[DFT (LDA)] TiNbN2 (space group P4/mmm, #123), biaxially strained by +0.8% in the (001) plane: volume = 10.0 Å³/atom
[DFT-r2SCAN] Cd4HgS3Se2 (space group Imm2, #44): volume = 26.8 Å³/atom